According to r2SCAN meta-GGA, BiF7Ti (P21) has a formation energy of -3.2 eV per atom.
According to r2SCAN+rVV10, β-Cl3Tc has an a-axis electron effective mass of 1.1 mₑ and an effective electron mass in the b direction of 5.8 mₑ.